crystal, space group, case, functional, result
KNCO, R3m, -, PBE0, calculated E_g (direct) 6.775 eV
O9Sc2V4, P2/c, -, r²SCAN+U shifted to the HSE06 gap, refractive index at 589 nm for light polarized along b 2.34; principal index of refraction at λ = 589 nm with vibration direction 14° from c 2.43; refractive index n at 46° from [100] (λ = 589 nm) 2.47
BaCu2Ni, R3m, -, MACE-MPA-0 (machine-learned potential), Voigt–Reuss–Hill shear modulus 20.40 GPa; Hill-averaged Young's modulus 53.74 GPa; C11 119.0 GPa; C12 47.44 GPa; C13 14.42 GPa; C33 74.28 GPa
PtRbTe3U, Cmcm, -, r²SCAN+rVV10, Fermi-level density of states g(E_F) in the presence of SOC 0.42 per eV per atom
CoInO5Sr2, Cmc21, absolute temperature 300 K, r²SCAN+U, lattice thermal conductivity (k_L) 3.1 W/m·K; lattice thermal conductivity without isotope scattering 3.1 W/m·K; κ_ph with boundary scattering for 100 nm grains 2.4 W/m·K; lattice thermal diffusivity 1.2 mm²/s; heat capacity at constant volume (C_v) 2.55 MJ/(m³ K); anharmonic phonon linewidth as a percentage of phonon frequency (weighted by heat capacity) 3.4
Ga2PdTm, Cmcm, -, r2SCAN, thulium 5d density of states at the Fermi energy per eV per thulium atom 0.60; palladium 4d density of states at the Fermi energy per eV per palladium atom 0.16; gallium 4s density of states at the Fermi energy per eV per gallium atom 0.027; gallium 4p density of states at the Fermi energy per eV per gallium atom 0.26
AsGaO6Zn2, P21/m, -, r²SCAN+rVV10, ρ 5.79 g/cm³; cohesive energy per atom 4.37 eV per atom
Al3PtSi2Y3, P-62m, -, r2SCAN, DOS at E_F 0.41 per eV per atom